Compound	Symmetry	Theory	Result
LaYSc2O6	Cm	DFT (PBEsol)	cell volume V 260.6 Å³; number of formula units Z 2; volume per atom 13.03 Å³
hafnium zirconium titanium nitride Hf₂ZrTi₃N₆	C2/m, #12	HSEsol+SOC	conventional cell volume (24 atoms) 247.6 Å³
Ga₂SbSe₄	I4/m, #87	DFT (PBEsol)	conventional cell volume 349.7 Å³; number of atoms in the cell 14
Li₂BiIO₆	Fm-3m, #225	PBE0	unit cell volume (40 atoms) 556.4 Å³
NaLaPo2	R-3m	r²SCAN+rVV10	conventional cell volume (hexagonal axes, Z = 3) 435.8 Å³
Ti-Pd-Cu compound TiPd₅Cu₂	I4/mmm, #139	EAM (force field)	cell volume V 233.6 Å³; number of atoms in the cell 16; volume per atom 14.60 Å³
rock-salt MgSe	Fm-3m	PET-OMAD-S (machine-learned potential)	conventional cell volume 161.6 Å³; number of formula units Z 4
CrB-type calcium monosilicide	-	DFT (PBE)	conventional cell volume 190.5 Å³; number of formula units Z 4
La₆Ti₃O₅Se₉	C2/m, #12	DFT (r2SCAN)	volume of the conventional unit cell 1955 Å³; number of formula units Z 4
Hf-Ti-V compound HfTiV₄	F-43m, #216	HISS+SOC	volume of the conventional unit cell 366.5 Å³; number of atoms in the cell 24
rubidium aluminum phosphide Rb₃Al₂P₃	P2₁/m, #11	r²SCAN+rVV10	volume of the unit cell 430.7 Å³; number of atoms in the cell 16; volume per atom 26.92 Å³
B1 lithium chloride	-	DFT (LDA)	volume of the unit cell 123.2 Å³; number of atoms in the cell 8